When BaFPZn (P4/nmm) is calculated with PET-MAD-S 1.6+D3(BJ) (machine-learned potential), the volume of the conventional unit cell is 159.5 Å³ and the number of atoms in the cell is 8. When K6O12Si4Sr (C2/m) is calculated with DFT (PBEsol), the volume of the conventional unit cell (Z = 4) is 1498 Å³. When Cu9LaSc2 (R-3m) is calculated with DFT (r2SCAN), the conventional cell volume (hexagonal axes) is 544.3 Å³ and the number of atoms in the cell is 36. We ran rev-vdW-DF2 on HfSTe (R-3m) and found that its cell volume V (hexagonal axes) is 472.5 Å³ and its number of formula units Z is 6. When NiTa7 (I4/mmm) is calculated with DFT (r2SCAN), the cell volume is 273.8 Å³ and the number of atoms in the cell is 16. When CsLaSi4 (C2221) is calculated with DFT (LDA), the cell volume is 563.4 Å³ and the number of atoms in the cell is 24. When Li2NaO12Si4V (P-1) is calculated with DFT (r2SCAN), the cell volume V (Z = 2) is 444.8 Å³. When Bi2Mn2Pd (F-43m) is calculated with r²SCAN+rVV10, the cell volume is 1817 Å³ and the number of formula units Z is 16. We ran DFT (PBE) on CuNi2O3 (Cmmm) and found that its volume of the unit cell is 226.7 Å³, its number of atoms in the cell is 24 and its volume per atom is 9.447 Å³. We ran DFT (r2SCAN) on Li3Mg5GeSb3 (R3m) and found that its unit-cell volume (hexagonal axes) is 848.5 Å³ and its number of formula units Z is 3. We ran DFT (r2SCAN) on C8Sc3Ti13 (Pm-3m) and found that its unit cell volume (48 atoms) is 663.8 Å³ and its volume per atom is 13.83 Å³. When Hf2In3Os (P63/mmc) is calculated with DFT (r2SCAN), the unit cell volume (12 atoms) is 238.2 Å³. We ran r²SCAN+D3(BJ) on Pd4S7Se (P3m1) and found that its volume of the conventional unit cell is 212.1 Å³ and its number of formula units Z is 1. When B2O6PbZr (R-3) is calculated with DFT (r2SCAN), the conventional cell volume (hexagonal axes, 30 atoms) is 372.7 Å³. When ReSi (P213) is calculated with PBE+D3, the volume of the conventional unit cell (Z = 4) is 107.5 Å³ and the volume per atom is 13.44 Å³. When AlBa2GaSn2Zn4 (Amm2) is calculated with DFT (r2SCAN), the unit-cell volume is 479.0 Å³, the number of atoms in the cell is 20 and the volume per atom is 23.95 Å³.